Simulation summary

r2SCAN + spin-orbit coupling run on Ba3BO3As (P6_3/mmc) finished: undoped a-axis Seebeck coefficient at 900 K = -493 uV/K
r2SCAN+rVV10 run on CuGdBaSe3 (Cmcm) finished: me* = 0.61 mₑ
PET-OMat-S (machine-learned potential) run on (001) ZrRb2Cl2I4 surface (C2/m), slab thickness = 19.2 Å finished: surface energy per unit area = 0.0 J m-2
r2SCAN meta-GGA run on CaMn2Si2C (P4/mmm) finished: maximum ρλ over the transport axes = 56.0 ×10⁻¹⁶ Ω m²
r2SCAN meta-GGA run on zirconium(IV) sulfide (Fd-3m), T/K = 300 finished: median mean free path Λ of thermal energy carriers = 56 nm, median velocity of the phonons responsible for heat conduction = 2.7 km s⁻¹, median relaxation time of heat-carrying phonons = 18 ps
r2SCAN meta-GGA run on Au3Ag3Al2 (P-62m) finished: phonon resistivity ρph perpendicular to c at T = 300 K = 12.65 μΩ-cm, c-axis electron-phonon resistivity at 300 K = 9.538 μΩ-cm, total EPC strength λ = 0.349, electron mean free path λ (300 K) = 14.60 nm
HSE06 hybrid DFT run on Zn3BeS2TeSe (Amm2) finished: calculated E_gap = 2.5 eV
r2SCAN meta-GGA run on SrNi2Sn2 (P4/nmm), (001) surface, ending in half a plane of Sr over Ni finished: work function Φ = 2.0 eV
HSE06 hybrid DFT run on PtMoZrHf (P4mm) finished: heat of formation = -0.7 eV atom⁻¹
r2SCAN with HSE06 band edges run on AlCa3N3 (P2_1/c), vacancy on the calcium sublattice, crystallographic site 4e at (0.35, 0.72, 0.8), synthesis conditions most favoring the defect finished: E_f(q = +1, EF = E_VBM) = 3.11 eV, E_f(q = -1, EF = E_VBM) = 4.05 eV, E_f(q = -2, EF = E_VBM) = 4.89 eV
r2SCAN+rVV10 with HSE06 band edges run on ZrNBr (R-3m), Zr vacancy, in the growth that favours it most finished: E_f(q = -4, EF = E_VBM) = 12.02 eV
r2SCAN meta-GGA run on Fe4MnHf5 (P4/mmm) finished: average Hf Bader charge = 1.21 e, average Mn Bader charge = -0.89 e, average Fe Bader charge = -1.28 e
r2SCAN meta-GGA run on GaNi6B2 (Immm) finished: cell volume per atom = 10 A^3/atom
r2SCAN meta-GGA run on rhombohedral YOF (R-3m) finished: zz component of the Y electric-field-gradient tensor in its principal axis system = 1.51 ×10²¹ V/m², electric field gradient asymmetry η at the yttrium nucleus = 0.00, zz component of the O electric-field-gradient tensor in its principal axis system = -0.55 ×10²¹ V/m², electric field gradient asymmetry η at the oxygen nucleus = 0.00, absolute value of the nuclear quadrupole coupling constant of oxygen = 0.343 MHz, position of the highest-frequency peak in the oxygen NQR spectrum = 0.103 MHz
PET-MAD-S 1.6 (machine-learned potential) run on VCu3S3Se (R3m) finished: bulk modulus = 45 GPa
r2SCAN+rVV10 run on Sc2HoRb3S6 (C2/m) finished: average Rb Bader charge = 0.79 e, average Ho Bader charge = 1.96 e, average Sc Bader charge = 1.90 e, average S Bader charge = -1.36 e
r2SCAN+rVV10 run on Si2N2O(100) (Cmc2_1)/InN(10-10) (P6_3mc) interface finished: minimum interfacial distance = 1.70 Å
SevenNet-0 (machine-learned potential) run on HfCdCu2Se2Te2 (Fmm2), -0.5% isotropic strain within the (001) plane finished: E_strain = 0.154 meV/atom, avg. in-plane stress (+ = tension) = -0.176 GPa
r2SCAN meta-GGA run on Ti4Nb3Al (P4/mmm) finished: number of 3d electrons per titanium atom in filled states = 2.8, occupied Ti 3d band center relative to the Fermi level = -1.26 eV, number of 4d electrons per niobium atom in filled states = 4.5, occupied Nb 4d band center relative to the Fermi level = -1.52 eV, number of 3p electrons per aluminum atom in filled states = 2.6, occupied Al 3p band center relative to the Fermi level = -2.32 eV
r2SCAN meta-GGA run on EuLiAsS3 (P2_1/c) finished: relative change in magnetic moment per unit volumetric strain, (dM/M)/(dV/V) = 0.03, hydrostatic bulk modulus = 36.3 GPa
r2SCAN+rVV10 run on Cs2InCmI6 (Fm-3m) finished: calculated min. direct gap = 1.85 eV
HSE06 hybrid DFT run on Ba2CrTaO6 (Fm-3m) finished: largest absolute integrated magnetization in any Cr atomic sphere = 2.47 μB
r2SCAN meta-GGA run on InMg2Rh3 (P4/mmm) finished: ρ0λ along c = 12.68 10⁻¹⁶ Ω m²
r2SCAN meta-GGA run on (11-20) SnAu6Ge3Si6P12 surface (R3m) finished: surface energy per unit area = 0.8 J m-2
r2SCAN meta-GGA run on PZT 50/50 (Cc) finished: me* = 3.50 mₑ
r2SCAN+rVV10 run on C:H glass (26 at.% H, mass density 1.792 g cm⁻³) (remark: a learned potential made the glass) finished: modulus of elasticity in tension = 121.811 GPa, average coordination number Z = 3.132, mean bond distance = 1.439 Å, energy of formation from the elements = 0.317 eV atom⁻¹, hydrostatic pressure = 0.198 GPa
r2SCAN meta-GGA run on La3CoAl3Sn2 (P-62m) finished: number of 5d electrons per lanthanum atom in filled states = 2.3, occupied La 5d band center relative to the Fermi level = -2.08 eV, number of 4f electrons per lanthanum atom in filled states = 0.2, occupied La 4f band center relative to the Fermi level = -1.46 eV, number of 3d electrons per cobalt atom in filled states = 7.8, occupied Co 3d band center relative to the Fermi level = -1.79 eV
r2SCAN meta-GGA run on RbKUO4 (I4mm) finished: average Rb Bader charge = 0.86 e, average K Bader charge = 0.87 e, average U Bader charge = 2.96 e, average O Bader charge = -1.17 e
r2SCAN meta-GGA run on TiZr12Mg3 (P4/mmm) finished: shear elastic modulus = 41.0 GPa, modulus of elasticity in tension = 106 GPa, Poisson's ratio ν = 0.29, D_calc = 5.64 g/cc, hydrostatic bulk modulus = 83.7 GPa, universal anisotropy = 0.51
r2SCAN+rVV10 run on C11H9Cl2NO2 (P-1) finished: number of 2p electrons per carbon atom in filled states = 2.7, occupied C 2p band centre relative to the VBM = -4.71 eV, number of 1s electrons per hydrogen atom in filled states = 0.7, occupied H 1s band centre relative to the VBM = -5.71 eV, number of 2p electrons per oxygen atom in filled states = 4.4, occupied O 2p band centre relative to the VBM = -3.91 eV
r2SCAN+rVV10 shifted to the HSE06 gap run on WCs6P4 (P6_3mc) finished: calculated E_onset − Eg = 0.53 eV, direct optical absorption onset E_onset at 10 μm⁻¹ = 2.02 eV, coefficient of direct absorption for 589 nm light = 13 per μm, ideal solar cell efficiency for a 0.5 μm thick absorber with direct absorption only = 18.3 %
r2SCAN+rVV10 run on YbCa2AsCl3 (P4/mmm) finished: heat of formation = -2.3 eV atom⁻¹